Computed values

PBE gives monoclinic ordered NaCd0.5Zn0.5Sb (P21/m) a theoretical density of 4.98 g/cm³, an E_compound − E_competing phases of 3 meV atom⁻¹ and a cohesive energy of the solid of 1.89 eV per atom.

PBE gives tetragonal KBiF6 (P42/mcm) a theoretical density of 3.91 g/cm³, an E_compound − E_competing phases of -187 meV atom⁻¹ and a cohesive energy of the solid of 3.50 eV per atom.

r2SCAN predicts that rhombohedral La2Al3I12Br3 (R-3c) has a theoretical density of 4.45 g/cm³, an E_compound − E_competing phases of 49 meV atom⁻¹ and a cohesive energy of the solid of 3.13 eV per atom.

r2SCAN+rVV10 predicts that orthorhombic Hg2SiO4 (Fddd) has a theoretical density of 8.49 g/cm³, an E_compound − E_competing phases of 11 meV atom⁻¹ and a cohesive energy of the solid of 4.08 eV per atom.

r2SCAN predicts that brannerite-type MgV2O6 has a theoretical density of 3.66 g/cm³, an E_compound − E_competing phases of 13 meV atom⁻¹ and a cohesive energy of the solid of 5.77 eV per atom.

r2SCAN predicts that tetragonal Ba2LaCuZrO7 (I4mm) has a theoretical density of 6.48 g/cm³, an E_compound − E_competing phases of 42 meV atom⁻¹ and a cohesive energy of the solid of 6.00 eV per atom.

r2SCAN gives monoclinic Si5O7Cl6 (C2) (non-spin-polarized) a theoretical density of 1.90 g/cm³ and a cohesive energy of the solid of 5.18 eV per atom.

r2SCAN gives Na3AlF6 (P21/c) a theoretical density of 3.02 g/cm³, an E_compound − E_competing phases of -34 meV atom⁻¹ and a cohesive energy of the solid of 4.61 eV per atom. When it is measured, the density is 2.97 g/cm³ (cryolite, 298 K).

r2SCAN gives trigonal Ti2SbTe (P-3m1) a theoretical density of 6.32 g/cm³, an E_compound − E_competing phases of 45 meV atom⁻¹, a cohesive energy of the solid of 4.20 eV per atom and a DOS at the Fermi level of 0.67 per eV per atom.

r2SCAN+rVV10 predicts that NiThI6 (R3) has a theoretical density of 5.56 g/cm³, an E_compound − E_competing phases of 49 meV atom⁻¹ and a cohesive energy of the solid of 3.45 eV per atom.

r2SCAN+rVV10 predicts that tetragonal LiPdBi (I4mm) has a theoretical density of 9.73 g/cm³, an E_compound − E_competing phases of 54 meV atom⁻¹, a cohesive energy of the solid of 3.28 eV per atom and a DOS at the Fermi level of 0.35 per eV per atom.

r2SCAN+rVV10 predicts that cubic Cs2LiScBr6 (Fm-3m) has a theoretical density of 4.27 g/cm³, an E_compound − E_competing phases of -12 meV atom⁻¹ and a cohesive energy of the solid of 3.65 eV per atom.

r2SCAN predicts that cubic ScAl3P4 (P-43m) has a theoretical density of 2.37 g/cm³ and a cohesive energy of the solid of 4.33 eV per atom.

r2SCAN+rVV10 predicts that Li3AuTe2 (R-3c) has a theoretical density of 5.53 g/cm³, an E_compound − E_competing phases of 58 meV atom⁻¹ and a cohesive energy of the solid of 3.12 eV per atom.

r2SCAN predicts that monoclinic Ag2HfS3 (C2/c) has a theoretical density of 6.82 g/cm³, an E_compound − E_competing phases of 90 meV atom⁻¹ and a cohesive energy of the solid of 4.37 eV per atom.

r2SCAN predicts that trigonal NaLiCdSe2 (P3m1) has a theoretical density of 4.29 g/cm³, an E_compound − E_competing phases of -14 meV atom⁻¹ and a cohesive energy of the solid of 2.90 eV per atom.